With G0W0 from r2SCAN (with r2SCAN's spin-orbit coupling added), we obtain for the yttrium tungsten boride YWB$_{4}$ (Pbam, orthorhombic) a computed minimum direct band gap (G0W0+SOC) of 0.53 eV and a smallest vertical gap minus band gap by single-shot GW including spin-orbit effects of 0.14 eV.
With G0W0 from r2SCAN (with r2SCAN's spin-orbit coupling added), we obtain for Ag$_{2}$Al$_{2}$Te$_{3}$Se (C2, monoclinic) a computed minimum direct band gap (G0W0+SOC) of 2.17 eV and a smallest vertical gap minus band gap by single-shot GW including spin-orbit effects of 0.00 eV.